DFT results

Lanthanum replacing strontium in δ′-SrSiO₃ (site 4e at 0.26 0.59 0.34) was studied in r²SCAN with HSE06 band edges (remark: further charges may be stable), where its unpaired-spin count for q = +1 equals 0.00 and its unpaired-spin count for q = 0 equals 1.

A cerium monovacancy in Hf₃CeO₈ (P1̄, triclinic) was studied in r²SCAN with HSE06 band edges, where its unpaired-spin count for q = +3 equals 1, its unpaired-spin count for q = +2 equals 0.00, its unpaired-spin count for q = +1 equals 1, its unpaired-spin count for q = 0 equals 0.00 and its unpaired-spin count for q = -1 equals 1.

Antisite tellurium on the oxygen sublattice in La₂O₂Te (I4/mmm, tetragonal) was studied in r²SCAN with HSE06 band edges, where its unpaired-spin count for q = +2 equals 0.00, its unpaired-spin count for q = +1 equals 1 and its unpaired-spin count for q = 0 equals 0.00.

Potassium replacing barium in podlesnoite (BaCa₂C₂O₆F₂) was studied in r²SCAN with HSE06 band edges (remark: further charges may be stable), where its unpaired-spin count for q = 0 equals 1 and its unpaired-spin count for q = -1 equals 0.00.

Within r²SCAN+rVV10 with HSE06 band edges, interstitial hydrogen in Bi₄Au₃Sm₃ (I4̄3d, cubic) is found to have an unpaired-spin count for q = +1 of 0.00 and an unpaired-spin count for q = 0 of 1.

Antisite tellurium on the lithium sublattice in LiVO₅Te (P2₁2₁2₁, orthorhombic) was studied in r²SCAN with HSE06 band edges, where its unpaired-spin count for q = +5 equals 0.00, its unpaired-spin count for q = +3 equals 0.00, its unpaired-spin count for q = +2 equals 1, its unpaired-spin count for q = +1 equals 0.00, its unpaired-spin count for q = 0 equals 1 and its unpaired-spin count for q = -1 equals 0.00.

Within r²SCAN with HSE06 band edges, antisite calcium on the zinc sublattice in Zn₃Ca₃Te₂O₁₂ garnet is found to have an unpaired-spin count for q = +1 of 1 and an unpaired-spin count for q = 0 of 0.00.

Within r²SCAN+rVV10 with HSE06 band edges, silicon replacing phosphorus in zinc blende InP is found to have an unpaired-spin count for q = 0 of 1 and an unpaired-spin count for q = -1 of 0.00.

Interstitial hydrogen in Sn₂TiO₄ (P4₂/mbc, tetragonal) was studied in r²SCAN with HSE06 band edges, where its unpaired-spin count for q = +1 equals 0.00, its unpaired-spin count for q = 0 equals 1 and its unpaired-spin count for q = -1 equals 0.00.

Within r²SCAN with HSE06 band edges, antisite copper on the yttrium sublattice in CuY₃GeS₇ (P6₃, hexagonal) is found to have an unpaired-spin count for q = 0 of 0.00, an unpaired-spin count for q = -1 of 1, an unpaired-spin count for q = -2 of 0.00 and an unpaired-spin count for q = -4 of 0.00.

Barium replacing gold in AuK₂P (Cmcm, orthorhombic) was studied in r²SCAN+rVV10 with HSE06 band edges, where its unpaired-spin count for q = +1 equals 0.00 and its unpaired-spin count for q = 0 equals 1.

Ruthenium replacing strontium in cubic TiSrO₃ was studied in r²SCAN with HSE06 band edges (remark: further charges may be stable; The perfect crystal gains by a distortion that a defect or a carrier set off in the larger supercell, so it is probably unstable at 0 K, and these numbers are for the undistorted form), where its unpaired-spin count for q = +3 equals 1, its unpaired-spin count for q = +1 equals 1, its unpaired-spin count for q = 0 equals 0.00 and its unpaired-spin count for q = -2 equals 0.00.